compound, symmetry, functional, remark, result
lanthanum cobalt oxide (La2Co2O5), #46, r2SCAN, -, conventional cell volume 486.4 Å³; number of formula units Z 4
indium gallium cadmium oxide (InGaCdO4), #160, MACE-MPA-0 (machine-learned potential), -, "conventional cell volume (hexagonal axes, Z = 3) 279.4 Å³; volume per atom 13.31 Å³"
Fe2CoPt8, C2/m, SevenNet-l3i5 (machine-learned potential), doubtful: it relaxed to a cell whose proportions differ from the given one's by over 8%, conventional cell volume (22 atoms) 316.6 Å³; volume per atom 14.39 Å³
GeP, #123, r2SCAN, -, conventional cell volume 71.68 Å³; number of atoms in the cell 4
Li7Ge2B3O12, #82, B3LYP, -, conventional cell volume 424.3 Å³; number of atoms in the cell 48
3R-MoSSe, #160, PBE+D3(BJ), -, "conventional cell volume (hexagonal axes, Z = 3) 164.7 Å³"
LiCoSeS, I212121, r2SCAN, -, conventional cell volume 323.2 Å³; number of atoms in the cell 16; volume per atom 20.20 Å³
MnP-type ZrTe, -, r2SCAN, -, conventional cell volume 198.3 Å³; number of formula units Z 4; volume per atom 24.78 Å³
intermetallic CrFePtNi, #25, MACE-MPA-0 (machine-learned potential), -, conventional cell volume 51.43 Å³; number of atoms in the cell 4
SnPbHgO2Cl2, Cm, mBEEF, -, conventional cell volume 325.9 Å³; number of atoms in the cell 14; volume per atom 23.28 Å³
cesium vanadium fluoride (Cs2VF4), #139, PET-OMat-S (machine-learned potential), not the ground state, conventional cell volume (14 atoms) 283.3 Å³
barium silver bromide (BaAg2Br8), #97, r2SCAN, doubtful: it relaxed to a cell whose proportions differ from the given one's by over 8%, conventional cell volume (Z = 2) 743.8 Å³